thallium indium disulfide-III
functional: SevenNet-0 (machine-learned potential)
conventional cell volume (Z = 2): 198.3 Å³
volume per atom: 24.79 Å³

Ga5Al3Se5S3 [P3m1]
functional: r2SCAN+D3(BJ)
conventional cell volume: 374.7 Å³
number of atoms in the cell: 16
volume per atom: 23.42 Å³

Ag2BeGeS4 [I-4]
functional: r2SCAN meta-GGA
conventional cell volume (16 atoms): 316.2 Å³

indium phosphide [P42/mnm]
functional: GFN1-xTB (tight binding)
conventional cell volume (8 atoms): 226.6 Å³

Sn2GeSi7 [R3m]
functional: PET-OMAD-S (machine-learned potential)
conventional cell volume (hexagonal axes): 686.0 Å³
number of formula units Z: 3
volume per atom: 22.87 Å³

B2 IrAl [Pm-3m]
functional: r2SCAN meta-GGA
conventional cell volume (Z = 1): 26.76 Å³

Ga3Al2N2Sb3 [Cm]
functional: DFT (PBEsol)
conventional cell volume (Z = 2): 401.9 Å³

Zr2Ag2Al [I4/mmm]
functional: r2SCAN meta-GGA
conventional cell volume: 189.8 Å³
number of atoms in the cell: 10

Ag2CdGeTe2Se2 [C2]
functional: r2SCAN meta-GGA
conventional cell volume: 469.3 Å³
number of formula units Z: 2

ScInN2 [I41/amd]
functional: DFT (PBEsol)
conventional cell volume: 190.8 Å³
number of atoms in the cell: 16

Sc2HfN3 [Immm]
functional: PET-OMAD-S (machine-learned potential)
conventional cell volume: 133.9 Å³
number of atoms in the cell: 12

Rb2LiEuI6 [Fm-3m]
functional: r2SCAN+rVV10
conventional cell volume: 1685 Å³
number of atoms in the cell: 40

Cs2PCl7 [Fm-3m]
functional: r2SCAN+rVV10
conventional cell volume: 1131 Å³
number of formula units Z: 4

Hf4PtAg [P4/mmm]
functional: r2SCAN meta-GGA
conventional cell volume (6 atoms): 119.5 Å³

Cs3EuI5 [I4/mcm]
functional: DFT (PBE)
conventional cell volume (36 atoms): 2006 Å³
volume per atom: 55.71 Å³

alpha-tantalum hemicarbide
functional: r2SCAN meta-GGA
conventional cell volume (3 atoms): 41.40 Å³